Calculated properties

- WFeB (space group No. 62): r²SCAN C11 514 GPa, C12 251 GPa, C13 154 GPa, C22 456 GPa, C23 178 GPa, C33 450 GPa
- Sr₄Ca₃PbS₈ (space group No. 166): the study of doping limits (r2SCAN+rVV10, against HSE06's band edges) E_pin(p-type) − E_VBM -0.57 eV, CBM energy minus n-type Fermi-level pinning energy 0.68 eV
- Sr₃CaHf₄O₁₂ (space group No. 6), Hf monovacancy (V_Hf), site 2c at 0.49 0.25 0.97: r2SCAN with HSE06 band edges unpaired-spin count for q = +4 2, unpaired-spin count for q = 0 0.00, unpaired-spin count for q = -4 0.00
- antifluorite dipotassium selenide (space group No. 225): r2SCAN+rVV10 K 3p electron count per atom (filled states) 6.0, centroid of the occupied K 3p PDOS (E_VBM = 0) -13.16 eV, Se 4p electron count per atom (filled states) 5.4, centroid of the occupied Se 4p PDOS (E_VBM = 0) -0.21 eV